SCAN+rVV10 gives hexagonal cadmium telluride a volume of the unit cell of 137.6 Å³, a number of atoms in the cell of 4 and a volume per atom of 34.41 Å³.
PBE gives AgReS4 in Fd-3m a volume of the unit cell of 1279 Å³ and a number of formula units Z of 8.
vdW-DF-C09 predicts that CaCu5-type LaCu5 has a unit cell volume of 90.89 Å³ and a number of formula units Z of 1.
optB88-vdW predicts that Ca2Sn3O8 in C2/m has a volume of the conventional unit cell (Z = 2) of 374.2 Å³.
r2SCAN predicts that delta-NiIn in Pm-3m has a unit cell volume (Z = 1) of 30.20 Å³.
r2SCAN gives Lu7ScHf6N14 in R-3 a unit cell volume (hexagonal axes, 84 atoms) of 1031 Å³ and a volume per atom of 12.27 Å³.
CHGNet 0.3.0+D3(BJ) (machine-learned potential) predicts that tetragonal strontium zirconate in I4/mcm has a unit cell volume (Z = 4) of 281.7 Å³.
r2SCAN predicts that BaVAsO6 in P312 has a cell volume V of 123.6 Å³ and a number of formula units Z of 1.
PBEsol gives Cd2HgZn2S5 in Cm a cell volume of 458.2 Å³ and a number of atoms in the cell of 20.
HSE06 gives Zn2SeS in Pna21 a unit cell volume of 344.3 Å³, a number of formula units Z of 4 and a volume per atom of 21.52 Å³.
PBEsol gives CdHgZn2Te4 in Cm a volume of the conventional unit cell of 497.7 Å³ and a number of formula units Z of 2.
SevenNet-l3i5 (machine-learned potential) predicts that HfMo2N3 in P-3m1 has a volume of the conventional unit cell of 131.0 Å³, a number of atoms in the cell of 12 and a volume per atom of 10.92 Å³.
r2SCAN gives Cu3As (tricopper arsenide) in Pm-3n a unit cell volume (8 atoms) of 103.8 Å³ and a volume per atom of 12.98 Å³.
PBEsol predicts that Ag3CuSe2 in R32 has a unit cell volume (hexagonal axes, Z = 3) of 365.0 Å³.
PBE+D3(BJ) predicts that CsAuF2 in R-3m has a unit cell volume (hexagonal axes, Z = 3) of 244.1 Å³.
r2SCAN gives La2NiIn4Ge2 in I4/mmm a unit cell volume of 428.1 Å³, a number of formula units Z of 2 and a volume per atom of 23.78 Å³.